Computed values

crystal  space group  method  elongation of the Wulff shape  flatness of the crystal's equilibrium form  relative area of the most exposed facet family in the Wulff construction [%]  mean specific surface energy of the Wulff polyhedron [J/m2]  nanoparticle formation energy (size 5 nm) [eV/atom]  Wulff crystal sphericity
La7In3  Immm  r2SCAN+rVV10  1.02  1.049  29  0.98  -0.201  0.95